Calculated properties

## interface of YInO3 with Ba0.5Sr0.5TiO3 on a (001) Ba0.5Sr0.5TiO3 substrate
a dielectric-dependent hybrid with spin–orbit coupling results
remark: this method failed a lab check: barrier for electrons
CBO (second layer − the first layer): -1.371 eV

## Al7F24Pt (space group C2/m, no. 12)
r2SCAN0 results
theoretical Eg: 4.33 eV

## Bi4CaLaY2 (space group P2/m, no. 10)
r2SCAN+rVV10 results
principal component of the electric field gradient at the calcium site: -0.08 ×10²¹ V/m²
Ca-site field-gradient asymmetry parameter: 0.66
absolute value of eQV_zz/h at the calcium nucleus: 0.081 MHz
highest Ca NQR frequency: 0.017 MHz
principal component of the electric field gradient at the lanthanum site: 0.50 ×10²¹ V/m²
La-site field-gradient asymmetry parameter: 0.11

## GeTh (space group Fm-3m, no. 225)
r2SCAN results
shear modulus: 48.1 GPa
Young's modulus E: 123 GPa
ν: 0.27
crystallographic density Dx: 8.95 g/cm³
bulk modulus: 90.7 GPa
elastic anisotropy (universal index): 1.4
lab value: density = 9.17 g/cm³ (NaCl type, X-ray)

## Ca2HfO4 (space group Pbca, no. 61), Va_O^{0}, O-rich regime
r2SCAN results
formation energy E_f: 6.96 eV

## α-AgGaO2 (space group R-3m, no. 166)
HSE06 results
theoretical minimum direct band gap: 3.42 eV
theoretical band gap with SOC: 2.01 eV
lab value: band gap = 2.38 eV (α, delafossite); AgGaO2 (β, cristobalite structure, Pna21): band gap = 2.18 eV

## zircon-type O4ScV, O_i
r2SCAN with HSE06 band edges results
(2+/+) level relative to the valence band maximum: 0.20 eV
(2+/+) level's depth below the conduction band minimum: 3.96 eV
(+/0) level relative to the valence band maximum: 1.02 eV
(+/0) level's depth below the conduction band minimum: 3.14 eV
(0/2-) level relative to the valence band maximum: 2.82 eV
(0/2-) level's depth below the conduction band minimum: 1.35 eV

## AuTi2Zn (space group P4/mmm, no. 123)
r2SCAN results
D(EF) with spin-orbit interaction: 0.59 per eV per atom

## ordered NiZr0.5Ti0.5 (space group C2/m, no. 12), 7.5 GPa
r2SCAN results
a-axis length: 9.558 Å
b: 3.059 Å
c lattice constant: 7.893 Å
crystallographic density Dx: 7.381 g/cm³
average distance from each atom to its closest neighbor: 2.501 Å
minimum distance from Zr to its nearest neighbors: 2.570 Å

## Cu2OTi3 (space group P4132, no. 213), (001) facet, 6.6 Å thin film
PBEsol results
specific surface energy: 2.30 J m-2

## C2H4Sb4 (space group Cc)
HSE06+D3 results
remark: doubtful: the result may have an error that comes from the set-up or the analysis
average distance from the Sb site to the atoms in its nearest-neighbour shell: 2.443 Å

## BaPdV2O8 (space group P-3), at 300 K
r2SCAN results
κL,a: 2.8 W/(m·K)
lattice thermal conductivity along [010]: 2.8 W/(m·K)
c-axis lattice thermal conductivity: 2.0 W/(m·K)